Computed values

compound & space group & functional & remark & net magnetic moment [μB per formula unit] \\
\hline
hexagonal Zr$_{3}$N & P6$_{3}$22, #182 & r2SCAN & - & 0.00 \\
orthorhombic LiNb$_{2}$O$_{5}$ & Cmcm, #63 & HSE06 & - & 0.00 \\
triclinic Ti$_{8}$SnGe$_{16}$O$_{47}$ & P1, #1 & HSE06 & - & 0.00 \\
tetragonal WFe$_{2}$Ni & I4/mmm, #139 & AM05 & another spin order may be lower & 2.64 \\
monoclinic BaAlBO$_{4}$ & P2$_{1}$/c, #14 & r2SCAN & - & 0.00 \\
Bi14CrO24 & P1 & r2SCAN+rVV10 & - & 0.00 \\
Tl3USe4 & P2/c & r2SCAN+rVV10 & - & 0.00 \\
CdZn3Te4 & P-43m & r2SCAN+rVV10 & - & 0.00 \\
cubic VPd$_{3}$ & Pm$\bar{3}$m, #221 & revPBE & other calculations of this phase find no net moment & 1.29 \\
tetragonal CuZn$_{2}$AlS$_{4}$ & I$\bar{4}$, #82 & r2SCAN & - & 0.00 \\
hexagonal Eu$_{2}$Cu$_{2}$SiGe & P$\bar{6}$m2, #187 & mBEEF & another spin order may be lower & 13.43 \\
Cs7AuC58 & P2/m & PBEsol & - & 0.00 \\
rhombohedral Ca$_{2}$Cd$_{2}$As$_{2}$S & R$\bar{3}$m, #166 & r2SCAN+rVV10 & - & 0.00 \\
3R-MoSe$_{2}$ & - & r2SCAN+rVV10 & - & 0.00 \\
hexagonal Sr$_{5}$As$_{3}$Cl & P6$_{3}$/mcm, #193 & r2SCAN+rVV10 & - & 0.00 \\
monoclinic CaSmCuCoO$_{6}$ & Cm, #8 & r2SCAN & 4f moments left out & 3.0 \\